Simulation summary

With r²SCAN+rVV10, we obtain for GeIrSe in P21/c a volume of the conventional unit cell of 215.3 Å³ and a number of formula units Z of 4. With DFT-HSE06, we obtain for YNbSi in P4/nmm a volume of the conventional unit cell of 124.0 Å³ and a number of formula units Z of 2. With DFT (LDA), we obtain for TaW3 in P4/nmm a volume of the conventional unit cell of 126.5 Å³ and a number of formula units Z of 2. With r²SCAN+rVV10, we obtain for LiPtSe in F-43m a volume of the conventional unit cell of 204.0 Å³ and a number of formula units Z of 4.